First-principles data

Ni3Sb4Zr3 in I-43d, No. 220 / DFT (r2SCAN) / cell volume V: 751.6 Å³ / number of formula units Z: 4
Ag2Pd3Zn in P4/mmm, No. 123 / N12 / unit cell volume (6 atoms): 91.48 Å³ / volume per atom: 15.25 Å³
boron nitride in P-6m2, No. 187 / rev-vdW-DF2 / unit cell volume: 35.36 Å³ / number of formula units Z: 2
InNNi2Sc in P4/mmm, No. 123 / DFT (PBEsol) / cell volume (5 atoms): 66.27 Å³
fcc elemental ruthenium / GFN1-xTB (tight binding) / cell volume V: 56.15 Å³ / number of atoms in the cell: 4 / volume per atom: 14.04 Å³
thallium bismuth disulfide in R-3m, No. 166 / DFT (PBEsol) / cell volume V (hexagonal axes): 313.6 Å³ / number of atoms in the cell: 12
Cd2S3Sn2Te in P4mm, No. 99 / MACE-MPA-0 (machine-learned potential) / unit cell volume: 207.2 Å³ / number of formula units Z: 1
Pb2ZrSnSe6 in Cm / DFT (PBEsol) / unit-cell volume (Z = 2): 626.8 Å³
antiperovskite AlCLa3 / hybrid DFT (HSE06) / cell volume V: 142.5 Å³ / number of formula units Z: 1
Mg2O8Pt3 in P63mc, No. 186 / PET-OMAD-S (machine-learned potential) / cell volume (26 atoms): 294.5 Å³
Ni2SnSb in P-6m2 / DFT (PBEsol) / volume of the conventional unit cell: 66.71 Å³ / number of atoms in the cell: 4
AlPtTi in P63/mmc, No. 194 / LAK / cell volume V (6 atoms): 93.53 Å³
Mg2ClI3 in Pm / DFT-LDA / unit-cell volume (6 atoms): 180.3 Å³
CdCuS2 in R3m, No. 160 / DFT (PBEsol) / volume of the unit cell (hexagonal axes): 492.6 Å³ / number of atoms in the cell: 24
hexagonal delafossite copper scandium oxide / rigid-ion Morse (force field) / cell volume (Z = 2): 101.8 Å³
Cu4MgPt in F-43m, No. 216 / DFT (r2SCAN) / unit cell volume (Z = 4): 313.7 Å³ / volume per atom: 13.07 Å³
Cd6S4TeSe in R3 / MACE-MPA-0 (machine-learned potential) / volume of the unit cell (hexagonal axes, Z = 3): 1026 Å³ / volume per atom: 28.50 Å³
HoNiGa4 in Cmcm / DFT (r2SCAN) / unit cell volume (24 atoms): 398.9 Å³
Pt7Sb2Sn in I4/mmm, No. 139 / PET-OMat-S (machine-learned potential) / cell volume: 371.3 Å³ / number of atoms in the cell: 20
HgMg6Se6Te2Zn in Cm, No. 8 / hybrid DFT (HSE06) / unit cell volume (32 atoms): 893.1 Å³
CuGeSbTe in R3m / r²SCAN+D3(BJ)-ATM / unit cell volume (hexagonal axes): 321.7 Å³ / number of formula units Z: 3 / volume per atom: 26.81 Å³
N6Th5 in C2/m, No. 12 / DFT (r2SCAN) / cell volume (44 atoms): 759.9 Å³ / volume per atom: 17.27 Å³
Al7Ru in Cmmm, No. 65 / DFT (PBEsol) / unit cell volume: 240.8 Å³ / number of formula units Z: 2
GeTi3O8 in R3m / AM05 / conventional cell volume (hexagonal axes, 36 atoms): 844.9 Å³
Nb4O15Sr5 in P-3m1, No. 164 / hybrid DFT (HSE06) / volume of the unit cell: 318.5 Å³ / number of atoms in the cell: 24 / volume per atom: 13.27 Å³
CoNbPt2 in I4/mmm, No. 139 / DFT (r2SCAN) / unit cell volume (Z = 2): 118.0 Å³
GeO5PbTi in C2/c, No. 15 / hybrid DFT (HSE06) / unit-cell volume (32 atoms): 416.3 Å³
AgAl in P63/m / DFT (PBEsol) / unit-cell volume: 210.9 Å³ / number of formula units Z: 6
Ga2MnRu3 in P-3m1, No. 164 / DFT (PBEsol) / conventional cell volume: 78.58 Å³ / number of formula units Z: 1 / volume per atom: 13.10 Å³
GeN6SiSr6 in R3, No. 146 / MACE-MPA-0 (machine-learned potential) / unit-cell volume (hexagonal axes, 42 atoms): 786.1 Å³
EuF2 in Fm-3m / hybrid DFT (HSE06) / conventional cell volume (12 atoms): 201.0 Å³
As2BeP2Sn2Zn in P1, No. 1 / hybrid DFT (HSE06) / cell volume V: 179.4 Å³ / number of atoms in the cell: 8 / volume per atom: 22.42 Å³